First-principles data

| Crystal | Space group | Case | Method | Remark | Result | experiment |
|---|---|---|---|---|---|---|
| orthorhombic Ba-Sn compound Ba$_{2}$Sn | Pnma, orthorhombic | - | HSE06 | - | calculated least direct gap 0.38 eV; density 4.90 g/cm³; energy above competing phases -71 meV/atom | - |
| tetragonal Ta-Nb-Ag compound TaNbAg$_{2}$ | P4/mmm, tetragonal | - | rev-vdW-DF2 | - | volume 17.2 Å³ per atom | - |
| cubic Sm-Rh-Be-In compound SmRh$_{6}$Be$_{2}$In | Fm$\bar{3}$m, cubic | - | r²SCAN | 4f moments left out | magnetic moment 0.00 μB per atom | - |
| bromellite (beryllium monoxide) | - | at 20 GPa | PBE | - | calculated smallest direct gap 8.512 eV | BeO (P63mc) at ambient pressure: band gap = 10.4 eV |
| germanium (dopant: gallium, concentration: 10^20.44 atoms/cm³, growth temperature: 900 °C) | - | - | HSE (25% exact exchange in Si, 33% in Ge) defect energies with mass action | - | log10 of the holes per cm³ 20.44 | - |
| B2 CuZr | - | - | PBEsol, harmonic | - | lowest optical phonon at Γ (negative if imaginary) by PBEsol 160 cm⁻¹; highest phonon at Γ without the LO shift by PBEsol 160 cm⁻¹; lowest phonon among the waves that double the cell (negative if imaginary) by PBEsol -56 cm⁻¹; frequency of the most imaginary phonon by PBEsol (negative, or 0 if there is none) -56 cm⁻¹; top of the phonon spectrum by PBEsol 204 cm⁻¹ | - |
| tetragonal HSTl | I4/m, tetragonal | - | a calculation of effective masses (r2SCAN on HSE06's structure, without spin-orbit coupling) | - | mean hole mass in r2SCAN 0.48 mₑ; density-of-states mass of the electrons 0.62 mₑ; electron mass in the lightest direction 0.35 mₑ; electron mass in the heaviest direction 0.42 mₑ; electrons' distance to the next band at their edge 0.00 eV; density-of-states mass of the holes 0.50 mₑ | - |
| rhombohedral manganese molybdenum oxide (Mn$_{2}$Mo$_{3}$O$_{8}$) | R3m, rhombohedral | - | r2SCAN+U+rVV10 | - | magnetic moment 0.00 μB per atom | - |
| cubic neodymium hexaboride | Pm$\bar{3}$m, cubic | - | PBE | - | shear modulus 109 GPa; Young's modulus 271 GPa | - |
| tetragonal Cl$_{4}$LiOTa | I$\bar{4}$, tetragonal | - | r2SCAN+rVV10 | - | formation energy -2.06 eV per atom | - |
| rhombohedral calcium nickel boride (Ca$_{3}$Ni$_{7}$B$_{2}$) | R$\bar{3}$m, rhombohedral | - | r²SCAN | - | magnetic moment 0.00 μB per atom | - |
| rhombohedral thallium hexafluoroaluminate | R$\bar{3}$m, rhombohedral | - | PBE | - | formation energy -2.48 eV per atom | - |
| hexagonal Na-Cu compound NaCu$_{2}$ | P6/mmm, hexagonal | - | LDA (VWN) | - | density of states within about 0.2 eV of the Fermi level 0.271 states/eV per atom; mean Fermi velocity 10.08 10⁵ m/s | - |
| monoclinic calcium gadolinium oxoborate | Cm, monoclinic | - | r²SCAN | - | density 3.76 g/cm³; energy above competing phases -1 meV/atom; cohesive energy 6.51 eV/atom | density = 3.736 g/cm³ (single crystal, calculated from X-ray cell) |
| monoclinic strontium iron oxide (SrFe$_{2}$O$_{4}$) | Cm, monoclinic | - | r²SCAN | - | calculated least direct gap 2.57 eV | - |
| LuY2Al | P4/mmm | - | phonons alone in PBEsol, at 300 K | - | mean free path of electrons at 300 K 3.2 nm | - |